r2SCAN meta-GGA predicts that Hf2TiNi9 intermetallic [P4/mmm] has an interband part of Im ε(ω) at a photon energy of 3 eV of 27 and an interband part of Im ε(ω) at a photon energy of 5 eV of 7.2.
r2SCAN meta-GGA predicts that Y4Ir7Sn6 intermetallic [Im-3m] has an interband part of Im ε(ω) at a photon energy of 3 eV of 21 and an interband part of Im ε(ω) at a photon energy of 5 eV of 9.4.
r2SCAN+rVV10 predicts that Fr2Hg3Po2 [C2/m] has an interband part of Im ε(ω) at a photon energy of 3 eV of 7.4 and an interband part of Im ε(ω) at a photon energy of 5 eV of 4.6.
r2SCAN meta-GGA gives HfRu5Al4 intermetallic [P4/mmm] an interband part of Im ε(ω) at a photon energy of 3 eV of 13 and an interband part of Im ε(ω) at a photon energy of 5 eV of 9.0.
r2SCAN meta-GGA gives Sc6SnSe3S2 [C2/m] an interband part of Im ε(ω) at a photon energy of 3 eV of 5.7 and an interband part of Im ε(ω) at a photon energy of 5 eV of 7.6.
r2SCAN meta-GGA gives MgPt intermetallic [Pm-3m] an interband part of Im ε(ω) at a photon energy of 0.5 eV of 32, an interband part of Im ε(ω) at a photon energy of 0.75 eV of 19, an interband part of Im ε(ω) at a photon energy of 1 eV of 16, an interband part of Im ε(ω) at a photon energy of 1.25 eV of 17, an interband part of Im ε(ω) at a photon energy of 1.5 eV of 17 and an interband part of Im ε(ω) at a photon energy of 2 eV of 14.
r2SCAN meta-GGA predicts that Ca2YCu9 [R-3m] has an interband part of Im ε(ω) at a photon energy of 0.5 eV of 132, an interband part of Im ε(ω) at a photon energy of 0.75 eV of 73, an interband part of Im ε(ω) at a photon energy of 1 eV of 40, an interband part of Im ε(ω) at a photon energy of 1.25 eV of 21, an interband part of Im ε(ω) at a photon energy of 1.5 eV of 13 and an interband part of Im ε(ω) at a photon energy of 2 eV of 10.
r2SCAN meta-GGA predicts that TiRhPdZn [I-4m2] has an interband part of Im ε(ω) at a photon energy of 0.5 eV of 22, an interband part of Im ε(ω) at a photon energy of 0.75 eV of 31, an interband part of Im ε(ω) at a photon energy of 1 eV of 31, an interband part of Im ε(ω) at a photon energy of 1.25 eV of 25, an interband part of Im ε(ω) at a photon energy of 1.5 eV of 27 and an interband part of Im ε(ω) at a photon energy of 2 eV of 24.